DFT (r2SCAN) run on SrFeGa4 (Pmma) finished: first-neighbor distance r(Fe–Ga) = 2.35 angstrom, first-neighbor distance r(Sr–Ga) = 3.17 angstrom
r²SCAN+rVV10 shifted to the HSE06 gap run on C12H12N2O4S2 (C2/c, no. 15) finished: optical absorption edge at 1 μm⁻¹ (direct transitions only) = 3.49 eV, computed onset energy in excess of the band gap Eg = 0.12 eV, optical absorption edge at 10 μm⁻¹ (direct transitions only) = 4.09 eV, direct contribution to the absorption coefficient at 589 nm = 0.00 per μm, theoretical maximum power conversion efficiency of a 0.5 μm thick solar cell from direct absorption = 1.5 %
BLYP run on defect chalcopyrite HgGa2Se4 (I-4) finished: computed minimum vertical gap between the valence and conduction bands = 0.71 eV; vs observed: smallest direct gap = 1.95 eV (thiogallate, 300 K, optical)
r²SCAN+rVV10, against HSE06's band edges run on Re3Se4Cl (P-1, no. 2), substitutional As impurity at the Se site finished: min(ET − EV, EC − ET) for the deepest defect level = 0.29 eV, position of the defect's donor level below E_CBM = 1.41 eV, acceptor transition level relative to the valence band maximum = 0.29 eV, classical carrier capture barrier ΔEb = 9.53 eV, acceptor-related photoluminescence band maximum ħω_max = 1.36 eV
r²SCAN with HSE06 band edges run on AlCuTeSe (Cc, no. 9), substitutional N impurity at the Se site, at the defect's most favorable μ limit finished: midgap formation energy = 1.97 eV
r²SCAN+rVV10 run on Cu2AgTl2Br6 (C2/m, no. 12) finished: atomic volume = 28.7 Å^3/atom
r²SCANh run on CaCu2GeS4 (I-42m) finished: atomic volume = 20.4 Å^3/atom
DFT (r2SCAN) run on C14 Fe2Hf (P6_3/mmc, no. 194) finished: area of the smallest commensurate cell on diamond(001) with at most 2% strain = 76 Å², misfit strain for the best simple match to diamond(001) = 16.7 %
r²SCAN + spin-orbit coupling run on GaInAg2S4 (I-4, no. 82) (remark: The undoped crystal's own electrons and holes change the coefficient by 10 μV/K or more up to 10¹⁸ per cm³ at 900 K, and the second set's often at heavier doping and lower temperature too. Those values hang on the gap, and on giving electrons and holes the same relaxation time. r2SCAN usually makes a gap too narrow. HSE06 gives these bands a gap of 1.83 eV) finished: relaxation-time-normalized electrical conductivity of the undoped crystal parallel to the a axis at 600 K = 7e-05 ×10¹⁸ per Ω m s, relaxation-time-normalized electrical conductivity of the undoped crystal parallel to the a axis at 900 K = 0.0061 ×10¹⁸ per Ω m s, σcc/τ at zero doping and T = 600 K = 7.6e-05 ×10¹⁸ per Ω m s, σcc/τ at zero doping and T = 900 K = 0.0065 ×10¹⁸ per Ω m s
HLE16 run on Lu4C3 (I-43d, no. 220), constrained to the Sc4C3 lattice finished: computed VBM–CBM gap = 0.43 eV
PET-OMAD-S (machine-learned potential) run on PtCuSb (Cmce, no. 64), (001) surface, thickness t = 6.4 Å finished: surface energy = 1.38 J m-2
r²SCAN+rVV10 run on rutile-type calcium chloride, (101) surface, top layer Cl, then Ca finished: surface energy = 0.43 J m-2
DFT (PBEsol) run on TaRbSCl4 (C2, no. 5), (010)-plane biaxial strain: -2% finished: lowest zone-center optical phonon frequency (negative if imaginary) = 38.42 cm⁻¹, mean high-frequency relative permittivity = 3.825, directionally averaged long-wavelength refractive index = 1.956
DFT (r2SCAN) run on Co5Ir (C2/m) finished: NN Co–Co separation = 2.38 angstrom, first-neighbor distance r(Co–Ir) = 2.53 angstrom
DFT (r2SCAN) run on Au4V (I4/m, no. 87) finished: Drude plasma energy ħΩ_p = 3.09 eV, rms electron group velocity at EF = 3.89 ×10⁵ m/s, product of resistivity and mean free path = 21.8 ×10⁻¹⁶ Ω m², lowest Drude plasma frequency = 3.06 eV, highest plasma frequency ωp in any direction = 3.16 eV, resistivity–mean free path product along the best axis = 20.8 ×10⁻¹⁶ Ω m²
DFT (r2SCAN) run on IrMgY2 (P4/mmm, no. 123) finished: average interband contribution to Im(ε) in the 800–2500 nm range = 28